Co2(TeO3)Cl2 (P21/m) by r2SCAN+U+rVV10 => largest spin moment within a sphere 2.58 μB, best other order less best altermagnet -12 meV per magnetic atom
Zr2VAu (P4/mmm) by r²SCAN => largest spin moment within a sphere 1.98 μB
ScHfV2O6 (P1) by r2SCAN+U => largest spin moment within a sphere 2.09 μB
TaNb2Te2Se4 (P3m1) by r2SCAN+rVV10 => largest spin moment within a sphere 0.55 μB
NiAl2Br8 (C2/c) by r2SCAN+U+rVV10 => largest spin moment within a sphere 1.64 μB
MnFe2 (I41/amd) by r²SCAN => largest spin moment within a sphere 3.49 μB, best other order less best altermagnet -82 meV per magnetic atom
Mn2Al3 (P-1) by r²SCAN => largest spin moment within a sphere 3.22 μB, best other order less best altermagnet -171 meV per magnetic atom